Calculated properties

With DFT (r2SCAN), we obtain for Zr4NS5 (C2/m) a unit cell volume of 382.2 Å³ and a number of atoms in the cell of 20. With AM05, we obtain for tetragonal Cu5PO4Te (P4/nmm) a unit cell volume of 284.6 Å³ and a number of formula units Z of 2. With DFT (r2SCAN), we obtain for tetragonal SnAl4Cu15 (P4/m) a unit cell volume (20 atoms) of 249.2 Å³. With LAK, we obtain for tetragonal Mo2LaB2N (I4/mmm) a unit cell volume (12 atoms) of 169.0 Å³. Calculations on orthorhombic Sc2CuKS4 (Cmcm) with DFT (r2SCAN) yield a unit cell volume (Z = 4) of 646.7 Å³. Calculations on TiRuRhAl (F-43m) with DFT (LDA) yield a unit cell volume (16 atoms) of 213.5 Å³. With DFT (r2SCAN), we obtain for Ni2PtB (Cmcm) a unit cell volume of 167.0 Å³ and a number of atoms in the cell of 16. Calculations on hexagonal SnTi4MgC2 (P-6m2) with DFT (r2SCAN) yield a unit cell volume (Z = 1) of 121.6 Å³. With DFT (r2SCAN), we obtain for La3Rh4Ge4 (Immm) a unit cell volume of 451.0 Å³ and a number of formula units Z of 2. Calculations on tetragonal Al4Ir5Mn3 (P4mm) with DFT (r2SCAN) yield a unit cell volume of 164.2 Å³, a number of formula units Z of 1 and a volume per atom of 13.68 Å³. Calculations on tetragonal Ni2ScGe2 (I4/mmm) with DFT (PBEsol) yield a unit cell volume (Z = 2) of 146.6 Å³. With DFT (PBEsol), we obtain for NiAs-type beryllium monosulfide a unit cell volume (4 atoms) of 48.19 Å³. Calculations on rhombohedral RuRhIn2Ni4O12 (R3) with r2SCANh yield a unit cell volume (hexagonal axes) of 630.0 Å³ and a number of atoms in the cell of 60. Calculations on orthorhombic cadmium diarsenide (CdAs2) (Pna21) with rev-vdW-DF2 yield a unit cell volume of 343.2 Å³, a number of formula units Z of 4 and a volume per atom of 28.60 Å³. Calculations on cubic HgNiC6N6 (Fm-3m) with MACE-MPA-0 (machine-learned potential) yield a unit cell volume of 1236 Å³ and a number of formula units Z of 4. Calculations on monoclinic AlRb2OHF5 (P2) with r2SCAN+rVV10 yield a unit cell volume (20 atoms) of 290.6 Å³. With DFT (PBEsol), we obtain for monoclinic Si2S3O (C2) a unit cell volume (12 atoms) of 241.7 Å³. With HSEsol, we obtain for tetragonal CuPd3Mn2 (P4/mmm) (remark: doubtful: it relaxed to a cell whose proportions differ from the given one's by over 8%) a unit cell volume (Z = 1) of 85.50 Å³. Calculations on tetragonal MnCuGdGe2 (I-4m2) with SevenNet-l3i5 (machine-learned potential) yield a unit cell volume (10 atoms) of 175.4 Å³. Calculations on orthorhombic PbSr3H2 (Cmcm) with r2SCAN+rVV10 yield a unit cell volume (24 atoms) of 648.5 Å³ and a volume per atom of 27.02 Å³. Calculations on cubic Be12Nb (Fm-3c) with DFT (r2SCAN) yield a unit cell volume of 922.5 Å³ and a number of formula units Z of 8. With DFT (r2SCAN), we obtain for Fe2ZnAl3 (P4/mmm) a unit cell volume of 76.80 Å³ and a number of formula units Z of 1. Calculations on orthorhombic AlMgH5 (C2221) with DFT (r2SCAN) yield a unit cell volume of 248.9 Å³ and a number of formula units Z of 4. With r2SCAN+D3(BJ), we obtain for Be2Cd2Se3S (Cm) a unit cell volume (16 atoms) of 338.1 Å³.